DFT results

PBEsol+DMFT at 600 K with a fixed double counting gives Mn3Si (Fm-3m) a magnetic ions' share of the states at the poorer edge of the gap by DMFT, taken as 0 if there is no gap or a wide band sets it of 0.00 % and a mean lasting moment of the Mn atoms by DMFT of 1.19 μB.

r2SCAN+DMFT at 600 K with a fixed double counting gives FePd3Ge4 (Pm) (double counting: fixed, bands: r2scan, kelvin: 600) a magnetic ions' share of the states at the poorer edge of the gap by DMFT, taken as 0 if there is no gap or a wide band sets it of 0.00 %.

r2SCAN+DMFT at 600 K gives Cu6ZnO8 (Fm-3m) a magnetic ions' share of the states at the poorer edge of the gap by DMFT, taken as 0 if there is no gap or a wide band sets it of 0.00 %.

r2SCAN+DMFT at 600 K with a fixed double counting predicts that Mn3CoGe (P2_13) (double counting: fixed, bands: r2scan, kelvin: 600) has a magnetic ions' share of the states at the poorer edge of the gap by DMFT, taken as 0 if there is no gap or a wide band sets it of 0.00 %.

r2SCAN+DMFT at 600 K with a fixed double counting predicts that Lu2Y2FeCo3C4 (P-4m2) (double counting: fixed, bands: r2scan, kelvin: 600) has a magnetic ions' share of the states at the poorer edge of the gap by DMFT, taken as 0 if there is no gap or a wide band sets it of 0.00 %.

r2SCAN+DMFT at 600 K predicts that Sr4Tc5O15 (P4/m) (double counting: following, bands: r2scan, kelvin: 600) has a magnetic ions' share of the states at the poorer edge of the gap by DMFT, taken as 0 if there is no gap or a wide band sets it of 0.00 %.

r2SCAN+DMFT at 600 K with a fixed double counting predicts that HfFe (Pm-3m) (double counting: fixed, bands: r2scan, kelvin: 600) has a magnetic ions' share of the states at the poorer edge of the gap by DMFT, taken as 0 if there is no gap or a wide band sets it of 0.00 %.

r2SCAN+DMFT at 600 K gives Cu2Cd3O5 (C2/c) (double counting: following, kelvin: 600) a magnetic ions' share of the states at the poorer edge of the gap by DMFT, taken as 0 if there is no gap or a wide band sets it of 0.00 %.